Simulation summary

crystal & symmetry & system & functional & remark & HSE06 BTE lattice thermal conductivity κ_L in the best-conducting direction at 300 K [W/mK] & average lattice thermal conductivity without isotope scattering at 300 K from the Boltzmann transport equation using HSE06 [W/mK] & HSE06 lattice thermal conductivity in the a direction at 300 K from the phonon BTE [W/mK] & b-axis lattice thermal conductivity at 300 K (HSE06, phonon BTE) [W/mK] & c-axis lattice thermal conductivity at 300 K from the Boltzmann transport equation with HSE06 [W/mK] \\
\hline
ZnMn2WN4 & I-42m & temperature: 300 & hybrid DFT (HSE06) & without scattering by spins & 32.46 & 31.66 & 32.46 & 32.46 & 26.42 \\